DFT results

Task: estimate the Ziman's formula (on r²SCAN's electron-phonon coupling, with PBEsol's spin-orbit correction) result for Ta2Re [P-3m1].
Answer: temperature coefficient of the phonon-limited resistivity at 300 K (r2SCAN, with any spin-orbit correction) 0.363 % per K

Task: estimate the Ziman's formula (on r²SCAN's electron-phonon coupling, with PBEsol's spin-orbit correction) result for ThY4N5 [I4/m, tetragonal].
Answer: temperature coefficient of the phonon-limited resistivity at 300 K (r2SCAN, with any spin-orbit correction) 0.466 % per K